Compound & Symmetry & Method & Remark & Result \\
\hline
CoCu8 & I4/mmm & PBEsol+DMFT at 600 K with a fixed double counting & - & proportion of states on the magnetic ions at the poorer edge of the DMFT band gap, defined as 0 if the gap is absent or set by a broad band 0.00 % \\
Mg5MnSb4 & P3m1 & r2SCAN+rVV10 and PBEsol+U & signs depend on the cell's orientation & piezo coefficient d15 4.3 pC/N; piezo coefficient d22 -3.0 pC/N; piezo coefficient d31 1.4 pC/N; piezo coefficient d33 -2.4 pC/N \\